Calculated properties

Q: What does r²SCAN give for Hf5B6 (Cmmm)?
A: The compression modulus is 215 GPa.

Task: estimate the HSE06 result for IrCu (Pm-3m).
Answer: compression modulus 254 GPa

Q: What does r2SCAN+U give for CuInVO$_{5}$ (P2$_{1}$/c)?
A: The compression modulus is 100 GPa.

Task: estimate the r²SCAN result for CrNi$_{8}$ (I4/mmm).
Answer: compression modulus 198 GPa

Task: estimate the r²SCAN result for LaCuGa$_{6}$ (P4/mmm).
Answer: compression modulus 83 GPa

Task: estimate the r²SCAN result for HfZr$_{5}$ (P6/mmm).
Answer: compression modulus 100 GPa

Q: What does r2SCAN+rVV10 give for Ag$_{2}$BeSnTe$_{4}$ (I-42m)?
A: The compression modulus is 48 GPa.

Q: What does PBEsol give for Zr$_{3}$CuAu$_{2}$Ga$_{3}$Sn$_{3}$ (P-1)?
A: The compression modulus is 118 GPa.

Q: What does r²SCAN give for half-Heusler TaFeSb (F-43m)?
A: The compression modulus is 190 GPa.

Task: estimate the r²SCAN result for La$_{2}$YScP$_{4}$ (P2/m).
Answer: compression modulus 84 GPa

Q: What does PBEsol give for LaAuIn (Pnma)?
A: The compression modulus is 80 GPa.

Q: What does SevenNet-l3i5 (machine-learned potential) give for Ru2RhPt (P2/m)?
A: The compression modulus is 272 GPa.